Calculated properties

* BaSn3S4 in Cmmm: TPSS cell volume (Z = 2) 430.6 Å³
* PbSnBr₆ in R3: PBEsol+D3(BJ) cell volume (hexagonal axes, Z = 3) 749.0 Å³